Y2MgIr3Si4 in #115 was studied in r²SCAN, where its unscreened Drude plasma energy equals 4.36 eV, its lowest bare plasma energy over all polarisations equals 2.80 eV, its first (lowest) plasmon energy equals 18.22 eV, its plasmonic FOM (−Re ε/Im ε) at 633 nm equals 0.35, its solar absorptance α_s (opaque) equals 41 % and its visible light transmission (VLT) through a 10 nm film equals 37 %.
Within r²SCAN, MgHfPd3 in #8 is found to have an unscreened Drude plasma energy of 4.46 eV, a lowest bare plasma energy over all polarisations of 4.21 eV, a first (lowest) plasmon energy of 9.63 eV, a solar absorptance α_s (opaque) of 47 %, a visible light transmission (VLT) through a 10 nm film of 25 % and an energy width ΔE of the hyperbolic window of 0.00 eV.
Ti3RhGa2 in P4/mmm was studied in r²SCAN, where its unscreened Drude plasma energy equals 3.36 eV, its first (lowest) plasmon energy equals 14.43 eV, its solar absorptance α_s (opaque) equals 44 %, its visible light transmission (VLT) through a 10 nm film equals 21 % and its average interband dielectric loss factor ε″ over the 800–2500 nm band equals 36.
Within r²SCAN, divanadium nitride in #60 is found to have an unscreened Drude plasma energy of 3.60 eV, a lowest bare plasma energy over all polarisations of 2.91 eV, a first (lowest) plasmon energy of 14.50 eV, a solar absorptance α_s (opaque) of 40 %, a visible light transmission (VLT) through a 10 nm film of 17 % and an energy width ΔE of the hyperbolic window of 0.00 eV.
Sc2MgCBi in #123 was studied in r²SCAN, where its unscreened Drude plasma energy equals 3.27 eV, its lowest bare plasma energy over all polarisations equals 3.08 eV, its first (lowest) plasmon energy equals 12.23 eV, its solar absorptance α_s (opaque) equals 56 %, its visible light transmission (VLT) through a 10 nm film equals 30 % and its energy width ΔE of the hyperbolic window equals 0.00 eV.
PtAl8 in #139 was studied in r²SCAN, where its unscreened Drude plasma energy equals 7.87 eV, its lowest bare plasma energy over all polarisations equals 7.19 eV, its first (lowest) plasmon energy equals 16.90 eV, its plasmonic FOM (−Re ε/Im ε) at 633 nm equals 1.1, its solar absorptance α_s (opaque) equals 19 % and its visible light transmission (VLT) through a 10 nm film equals 12 %.
Within r²SCAN, CaAl2 in Imma is found to have an unscreened Drude plasma energy of 3.40 eV, a lowest bare plasma energy over all polarisations of 2.55 eV, a first (lowest) plasmon energy of 12.82 eV, a solar absorptance α_s (opaque) of 42 %, a visible light transmission (VLT) through a 10 nm film of 14 % and an energy width ΔE of the hyperbolic window of 0.00 eV.
Within r²SCAN, Hf4Zn3Ga in Pmm2 is found to have an unscreened Drude plasma energy of 4.44 eV, a lowest bare plasma energy over all polarisations of 2.88 eV, a first (lowest) plasmon energy of 16.60 eV, a plasmonic FOM (−Re ε/Im ε) at 633 nm of 0.06, a solar absorptance α_s (opaque) of 46 % and a visible light transmission (VLT) through a 10 nm film of 39 %.
SrMo6Se8 in R-3 was studied in r²SCAN, where its unscreened Drude plasma energy equals 1.03 eV, its lowest bare plasma energy over all polarisations equals 0.98 eV, its first (lowest) plasmon energy equals 19.28 eV, its solar absorptance α_s (opaque) equals 64 %, its visible light transmission (VLT) through a 10 nm film equals 37 % and its energy width ΔE of the hyperbolic window equals 0.00 eV.
Hf3Al3N in #227 was studied in r²SCAN, where its unscreened Drude plasma energy equals 2.64 eV, its first (lowest) plasmon energy equals 17.48 eV, its solar absorptance α_s (opaque) equals 45 %, its visible light transmission (VLT) through a 10 nm film equals 27 % and its average interband dielectric loss factor ε″ over the 800–2500 nm band equals 41.
LaBiS in P4/nmm was studied in r2SCAN+rVV10, where its unscreened Drude plasma energy equals 5.17 eV, its lowest bare plasma energy over all polarisations equals 0.77 eV, its first (lowest) plasmon energy equals 11.65 eV, its solar absorptance α_s (opaque) equals 45 % and its energy width ΔE of the hyperbolic window equals 1.50 eV.
Pd2AuAl2 in #36 was studied in r²SCAN, where its unscreened Drude plasma energy equals 5.60 eV, its lowest bare plasma energy over all polarisations equals 4.76 eV, its first (lowest) plasmon energy equals 16.89 eV, its plasmonic FOM (−Re ε/Im ε) at 633 nm equals 0.48, its solar absorptance α_s (opaque) equals 34 % and its visible light transmission (VLT) through a 10 nm film equals 37 %.
Sr2MgCu3Sn4 in #115 was studied in r²SCAN, where its unscreened Drude plasma energy equals 4.77 eV, its lowest bare plasma energy over all polarisations equals 3.57 eV, its first (lowest) plasmon energy equals 12.28 eV, its plasmonic FOM (−Re ε/Im ε) at 633 nm equals 0.18, its solar absorptance α_s (opaque) equals 42 % and its visible light transmission (VLT) through a 10 nm film equals 42 %.
La2PtSi3 in Fmmm was studied in r²SCAN, where its unscreened Drude plasma energy equals 2.76 eV, its lowest bare plasma energy over all polarisations equals 2.54 eV, its first (lowest) plasmon energy equals 14.29 eV, its solar absorptance α_s (opaque) equals 53 %, its visible light transmission (VLT) through a 10 nm film equals 27 % and its energy width ΔE of the hyperbolic window equals 0.00 eV.
Sc4MgPt5 in P4/mmm was studied in r²SCAN, where its unscreened Drude plasma energy equals 6.53 eV, its lowest bare plasma energy over all polarisations equals 5.93 eV, its first (lowest) plasmon energy equals 11.75 eV, its plasmonic FOM (−Re ε/Im ε) at 633 nm equals 1.0, its solar absorptance α_s (opaque) equals 32 % and its visible light transmission (VLT) through a 10 nm film equals 47 %.
Within r²SCAN, Ca5Bi in #65 is found to have an unscreened Drude plasma energy of 2.71 eV, a lowest bare plasma energy over all polarisations of 2.35 eV, a first (lowest) plasmon energy of 10.19 eV, a plasmonic FOM (−Re ε/Im ε) at 633 nm of 0.25, a solar absorptance α_s (opaque) of 49 % and a visible light transmission (VLT) through a 10 nm film of 42 %.
PdAuGe2 in #11 was studied in r²SCAN, where its unscreened Drude plasma energy equals 5.47 eV, its lowest bare plasma energy over all polarisations equals 4.83 eV, its first (lowest) plasmon energy equals 11.96 eV, its plasmonic FOM (−Re ε/Im ε) at 633 nm equals 0.44, its solar absorptance α_s (opaque) equals 31 % and its visible light transmission (VLT) through a 10 nm film equals 19 %.
CaAu2Si2 in I4/mmm was studied in r²SCAN, where its unscreened Drude plasma energy equals 5.72 eV, its lowest bare plasma energy over all polarisations equals 5.48 eV, its first (lowest) plasmon energy equals 14.41 eV, its solar absorptance α_s (opaque) equals 44 %, its visible light transmission (VLT) through a 10 nm film equals 35 % and its energy width ΔE of the hyperbolic window equals 0.00 eV.
PtBi2Se in #166 was studied in r2SCAN+rVV10, where its unscreened Drude plasma energy equals 7.29 eV, its lowest bare plasma energy over all polarisations equals 7.23 eV, its first (lowest) plasmon energy equals 9.01 eV, its plasmonic FOM (−Re ε/Im ε) at 633 nm equals 0.37, its solar absorptance α_s (opaque) equals 26 % and its visible light transmission (VLT) through a 10 nm film equals 15 %.
Cs2PaTe3O12 in #166 was studied in r²SCAN, where its unscreened Drude plasma energy equals 2.01 eV, its lowest bare plasma energy over all polarisations equals 0.37 eV, its first (lowest) plasmon energy equals 1.23 eV, its interband absorption onset energy equals 3.15 eV, its spectral width of the transmission window above the plasmon equals 1.92 eV and its solar absorptance α_s (opaque) equals 80 %.
Within r²SCAN, Ba4NiZn3 in Pmm2 is found to have an unscreened Drude plasma energy of 2.73 eV, a lowest bare plasma energy over all polarisations of 1.90 eV, a first (lowest) plasmon energy of 7.15 eV, a plasmonic FOM (−Re ε/Im ε) at 633 nm of 0.58, a solar absorptance α_s (opaque) of 39 % and a visible light transmission (VLT) through a 10 nm film of 42 %.